{"formula": "amorphous Mg0.8Zn0.2O0.73N0.18 on GaN", "xc": "dielectric-dependent PBE0", "remark": "a learned potential made the glass", "calculated insulator gap [eV]": 3.351}
{"formula": "1L-MoS2 with an a-La0.8Sc0.2O1.5 overlayer", "xc": "dielectric-dependent PBE0", "remark": "a learned potential made the glass; this method failed its lab check", "calculated insulator gap [eV]": 5.326}
{"formula": "amorphous Sc0.7Ta0.3O1.8 on GaN", "xc": "dielectric-dependent PBE0", "remark": "a learned potential made the glass", "calculated insulator gap [eV]": 5.846}
{"formula": "4H-SiC with an a-Hf0.9Si0.1O2 overlayer", "xc": "dielectric-dependent PBE0", "remark": "a learned potential made the glass", "calculated insulator gap [eV]": 6.477}
{"formula": "GaN with an a-Be0.6Ta0.4O1.6 overlayer", "xc": "dielectric-dependent PBE0", "remark": "a learned potential made the glass", "calculated insulator gap [eV]": 6.22}
{"formula": "amorphous PrYO3 on Ge", "xc": "dielectric-dependent PBE0", "remark": "a learned potential made the glass; this method failed its lab check; 4f levels left out", "calculated insulator gap [eV]": 5.383}
{"formula": "amorphous Al0.8Er0.2O1.5 on SiGe3", "xc": "dielectric-dependent PBE0", "remark": "a learned potential made the glass; this method failed its lab check; 4f levels left out", "calculated insulator gap [eV]": 6.833}
{"formula": "amorphous Al0.5Ga0.5O1.09N0.27 on GaN", "xc": "dielectric-dependent PBE0", "remark": "a learned potential made the glass", "calculated insulator gap [eV]": 4.86}
{"formula": "amorphous Al0.8B0.2O1.5 on GaN", "xc": "dielectric-dependent PBE0", "remark": "a learned potential made the glass", "calculated insulator gap [eV]": 7.681}
{"formula": "GaN with an a-Ti0.6Mg0.4O1.6 overlayer", "xc": "dielectric-dependent PBE0", "remark": "a learned potential made the glass", "calculated insulator gap [eV]": 5.182}
{"formula": "GaN with an a-Hf0.7P0.3O2.15 overlayer", "xc": "dielectric-dependent PBE0", "remark": "a learned potential made the glass", "calculated insulator gap [eV]": 7.217}
{"formula": "4H-SiC with an a-Al0.5Zr0.5O1.07N0.46 overlayer", "xc": "dielectric-dependent PBE0", "remark": "a learned potential made the glass", "calculated insulator gap [eV]": 4.40}